Simulation summary

Task: estimate the r²SCAN result for tetragonal MoCaO4 (No. 125).
Answer: unit-cell volume (Z = 2) 153.5 Å³

Task: estimate the r²SCAN result for Y2IrCoZn (Imm2).
Answer: unit-cell volume 191.4 Å³, number of atoms in the cell 10 and volume per atom 19.14 Å³

Task: estimate the r²SCAN+rVV10 result for monoclinic CdHgAsP3 (No. 5).
Answer: unit-cell volume 543.6 Å³ and number of formula units Z 4

Task: estimate the r²SCAN result for NaNbWO6 (R3).
Answer: unit-cell volume (hexagonal axes) 385.0 Å³ and number of formula units Z 3

Task: estimate the r²SCAN+rVV10 result for LiTlAgInS4 (I-4).
Answer: unit-cell volume (Z = 2) 380.6 Å³

Q: What does PBEsol give for tetragonal YLaBa8O10 (No. 75)?
A: The unit-cell volume (20 atoms) is 386.7 Å³.

Task: estimate the optB88-vdW result for rhombohedral TlLuS2 (No. 166).
Answer: unit-cell volume (hexagonal axes) 302.9 Å³, number of atoms in the cell 12 and volume per atom 25.24 Å³

Task: estimate the r²SCAN+U result for tetragonal Cu2Pb3O4 (No. 128).
Answer: unit-cell volume (Z = 4) 688.0 Å³ and volume per atom 19.11 Å³